NpTlSbO6 (space group Imma) by r2SCAN+U -> mean Bader basin volume V_Bader of Tl 35.1 Å³, mean Bader basin volume V_Bader of Np 14.0 Å³, mean Bader basin volume V_Bader of Sb 8.9 Å³, mean Bader basin volume V_Bader of O 15.5 Å³